Calculated properties

r2SCAN+U gives Mn1 O4 Sb1 (Cmmm, #65) a mean atoms-in-molecules (AIM) charge on Mn of 1.91 e, a mean atoms-in-molecules (AIM) charge on Sb of 3.08 e and a mean atoms-in-molecules (AIM) charge on O of -1.25 e.